Hf2Cu in C2/m, No. 12 by r2SCAN meta-GGA -> ħω_p (intraband, unscreened) 2.95 eV, lowest of the three principal unscreened plasma energies 2.36 eV, first (lowest) plasmon energy 15.71 eV, plasmonic quality factor −ε1/ε2 at 633 nm 0.19, solar absorptivity of the opaque material 41 %, VLT (10 nm film) 24 %
CsLaS2 in R-3m by r2SCAN+rVV10 -> electron DOS mass mde 1.4 m0, effective density of states at the conduction band edge at 300 K 4e+19 per cm³, ΔE to next CB 1.34 eV, effective mass of a hole (m*h) 1.6 m0, hole DOS effective mass 5.6 m0, valence-band effective DOS at 300 K 3.3e+20 per cm³
2H delafossite copper(I) chromite, spins up-up-down-down by AM05 -> net magnetic moment μ 0.0 μ_B/atom
cerium oxyselenide in P-3m1, No. 164 by r2SCAN meta-GGA -> mean atomic volume 20 Å³/atom
Ba2CoUO6 in Fm-3m, No. 225 by r2SCAN+U shifted to the HSE06 gap -> refractive index n (λ → ∞) 2.12, ε∞ 4.49, real part of the complex refractive index at 589 nm 2.18, constringence 23, threshold energy for direct absorption of 1 per micrometer 3.84 eV, computed absorption onset relative to the band gap 0.87 eV
Co3CrSe4 in P-43m, No. 215 by r2SCAN meta-GGA -> bulk modulus K 36 GPa
C6H2O2Br4 in P2_1/c, No. 14 by r2SCAN+rVV10 -> number of electrons in occupied 2p states per C atom 2.5, barycentre of the filled part of the C 2p band referenced to the valence band edge Ev -5.70 eV, number of electrons in occupied 1s states per H atom 0.4, barycentre of the filled part of the H 1s band referenced to the valence band edge Ev -8.81 eV, number of electrons in occupied 2p states per O atom 4.6, barycentre of the filled part of the O 2p band referenced to the valence band edge Ev -5.67 eV
C4H10I3NZr in P-1 by r2SCAN+rVV10 -> number of electrons in occupied 2p states per N atom 3.7, barycentre of the filled part of the N 2p band referenced to the valence band edge Ev -3.81 eV, number of electrons in occupied 1s states per H atom 0.7, barycentre of the filled part of the H 1s band referenced to the valence band edge Ev -5.11 eV, number of electrons in occupied 4d states per Zr atom 2.4, barycentre of the filled part of the Zr 4d band referenced to the valence band edge Ev -2.47 eV